Within PBEsol+DMFT at 600 K with a fixed double counting, ErCoSi (Pnma) (remark: 4f levels left out) is found to have a magnetic ions' share of the states at the poorer edge of the gap by DMFT, taken as 0 if there is no gap or a wide band sets it of 0.00 % and an electronic heat capacity coefficient by DMFT of 6.72 mJ/(mol K²). Within r2SCAN+DMFT at 600 K with a fixed double counting, SrNi2GeAs (I4mm) is found to have a magnetic ions' share of the states at the poorer edge of the gap by DMFT, taken as 0 if there is no gap or a wide band sets it of 0.00 % and an electronic heat capacity coefficient by DMFT of 8.95 mJ/(mol K²). Within PBEsol+DMFT at 600 K with a fixed double counting, TaMn4Al4Si6 (I4/mmm) (double counting: fixed, bands: pbesol, kelvin: 600) is found to have a magnetic ions' share of the states at the poorer edge of the gap by DMFT, taken as 0 if there is no gap or a wide band sets it of 0.00 % and an electronic heat capacity coefficient by DMFT of 6 mJ/(mol K²). Within r2SCAN+DMFT at 600 K with a fixed double counting, PrCo2Al8 (Pbam) (remark: 4f levels left out) is found to have a magnetic ions' share of the states at the poorer edge of the gap by DMFT, taken as 0 if there is no gap or a wide band sets it of 0.00 % and an electronic heat capacity coefficient by DMFT of 11 mJ/(mol K²). Within PBEsol+DMFT at 600 K with a fixed double counting, Ca3Ni7B2 (P6_3/mmc) is found to have a magnetic ions' share of the states at the poorer edge of the gap by DMFT, taken as 0 if there is no gap or a wide band sets it of 0.00 % and an electronic heat capacity coefficient by DMFT of 7.7 mJ/(mol K²). TiFeZn (P3m1) (double counting: fixed, bands: r2scan, kelvin: 600) was studied in r2SCAN+DMFT at 600 K with a fixed double counting, where its magnetic ions' share of the states at the poorer edge of the gap by DMFT, taken as 0 if there is no gap or a wide band sets it equals 0.00 % and its electronic heat capacity coefficient by DMFT equals 17.1 mJ/(mol K²). Ti10Mn7C2 (I4/mmm) (double counting: fixed, bands: pbesol, kelvin: 600) was studied in PBEsol+DMFT at 600 K with a fixed double counting, where its magnetic ions' share of the states at the poorer edge of the gap by DMFT, taken as 0 if there is no gap or a wide band sets it equals 0.00 % and its electronic heat capacity coefficient by DMFT equals 78 mJ/(mol K²). Within PBEsol+DMFT at 600 K with a fixed double counting, Ti3VMn2C (F-43m) is found to have a magnetic ions' share of the states at the poorer edge of the gap by DMFT, taken as 0 if there is no gap or a wide band sets it of 0.00 % and an electronic heat capacity coefficient by DMFT of 23.8 mJ/(mol K²).